compound, space group, case, functional, remark, result, expt.
NaScPb₂O₆, No. 146, -, PBEsol, doubtful, mean electronic relative permittivity 6.381; long-wavelength refractive index (mean over directions) 2.526, -
Ba₂BO₃Cl, No. 164, -, PBEsol, -, mean electronic relative permittivity 3.214; long-wavelength refractive index (mean over directions) 1.793; birefringence (extraordinary less ordinary index) -0.063, -
RbAsCl₃F, No. 1, -, LDA, -, mean electronic relative permittivity 2.795; long-wavelength refractive index (mean over directions) 1.672, -
Ba₅P₄, No. 64, "(001) in-plane biaxial strain of +3%, no out-of-plane cell relaxation", PBEsol, doubtful, mean electronic relative permittivity 9.740; long-wavelength refractive index (mean over directions) 3.121, -
AuTlBr₄, No. 12, -, SG4, doubtful, mean electronic relative permittivity 6.058; long-wavelength refractive index (mean over directions) 2.461, -
BaZrWO₆, No. 149, -, LDA, -, mean electronic relative permittivity 4.135; long-wavelength refractive index (mean over directions) 2.034; birefringence (extraordinary less ordinary index) -0.278, -
BiPSe₂I₂, No. 6, -, r2SCAN, doubtful, mean electronic relative permittivity 9.985; long-wavelength refractive index (mean over directions) 3.160, -
Ba₃In₂As₃P, No. 5, -, r2SCAN, doubtful, mean electronic relative permittivity 9.100; long-wavelength refractive index (mean over directions) 3.017, -
RbAuC₂, No. 123, -, r2SCAN, -, mean electronic relative permittivity 3.751; long-wavelength refractive index (mean over directions) 1.937; birefringence (extraordinary less ordinary index) 0.822, -
Na₃Ba₂CaP₂Sb, No. 38, -, r2SCAN+D4, -, mean electronic relative permittivity 7.705; long-wavelength refractive index (mean over directions) 2.776, -
Zn₂Al₃InO₈, No. 166, -, r2SCAN+D4, -, mean electronic relative permittivity 3.477; long-wavelength refractive index (mean over directions) 1.865; birefringence (extraordinary less ordinary index) 0.078, -
BaSrSn₂N₄, No. 82, -, PBEsol+D3(BJ)-ATM, doubtful, mean electronic relative permittivity 6.818; long-wavelength refractive index (mean over directions) 2.611, -
Li₂ZnGeTe₄, No. 121, -, r2SCAN, doubtful, mean electronic relative permittivity 7.361; long-wavelength refractive index (mean over directions) 2.713, -
Ag₂SiSe₃, No. 36, -, PBEsol, doubtful, mean electronic relative permittivity 9.633; long-wavelength refractive index (mean over directions) 3.104, -
MgCaO₂, No. 166, under biaxial strain of -1.6% in the (0001) plane, EV93, -, mean electronic relative permittivity 3.482; long-wavelength refractive index (mean over directions) 1.866; birefringence (extraordinary less ordinary index) 0.011, -
KAgC₂N₂, No. 12, -, PBEsol, -, mean electronic relative permittivity 2.444; long-wavelength refractive index (mean over directions) 1.563, "KAgC2N2 (trigonal (F5_10), P-31c): refractive index = 1.6035 (at 589 nm, along c)"